We ran r²SCAN on Al-site Ca complexed with Al-site Ca in sapphire (aluminium oxide) (remark: the host may rearrange around Ca_Al–Ca_Al(+2)) and found that its association energy ((Ca_Al–Ca_Al)•• from Ca_Al• + Ca_Al•, isolated defects minus complex) is 0.11 eV.

We ran r2SCAN+U+rVV10 on Al2Cu7O10(001) (space group P-1, triclinic) and found that its γ_surf is 0.98 J m⁻².